Crystal & Space group & System & Method & Best-to-worst-axis S²σ ratio at 300 K from AMSET, at the hole concentration that maximises the best-axis S²σ & Maximum p-type thermoelectric figure of merit at 300 K (assumed κ$_L$) & Deformation potential constant for holes [eV] & High-frequency dielectric constant ε$_∞$ used in the AMSET calculation \\
\hline
CuCd$_2$GaTe$_4$ & #121 & temperature: 300, carriers: holes, doping: 19 & r2SCAN & 1.1 & 0.50 & 2.0 & 9.5 \\
ScSnS$_3$ & #148 & temperature: 300, carriers: holes, doping: 19 & r2SCAN & 4.2 & 0.54 & 2.3 & 8.2 \\